{"formula": "CeOsSi", "sg": "P4/nmm", "xc": "r2SCAN meta-GGA", "Cv (T = 50 K) [J/(mol K)]": 23.7, "Cv (T = 100 K) [J/(mol K)]": 44.7, "Cv (T = 200 K) [J/(mol K)]": 62.7, "Cv (T = 298 K) [J/(mol K)]": 68.7, "Cv (T = 600 K) [J/(mol K)]": 73.2, "Cv (T = 1000 K) [J/(mol K)]": 74.1}
{"formula": "Ti3Au5", "sg": "P4/mmm", "xc": "PBEsol+DMFT", "Sommerfeld parameter γ [mJ/(mol K²)]": 26.192}